Simulation summary

We ran r2SCAN+rVV10 with HSE06 band edges on R-3 MnTiO3 (01-12) with a Cm AlGa3N4 (010) [wurtzite (11-20)] overlayer and found that its valence band offset of AlGa3N4 with respect to MnTiO3 is -0.31 eV and its conduction band offset of AlGa3N4 with respect to MnTiO3 is 0.07 eV. We ran LDA on B1 ZnO (+1% [001] uniaxial strain, lateral dimensions fixed) and found that its wavenumber of the lowest-lying optical phonon at the Brillouin zone centre (negative if imaginary) is 209.5 cm-1. We ran SevenNet-l3i5 (machine-learned potential) on K2AuF in #166 and found that its wavenumber of the lowest-lying optical phonon at the Brillouin zone centre (negative if imaginary) is 55.22 cm-1. We ran r2SCAN on HfAg in #129 and found that its ε2 at 3 eV excluding the intraband (Drude) term is 22 and its ε2 at 5 eV excluding the intraband (Drude) term is 5.4.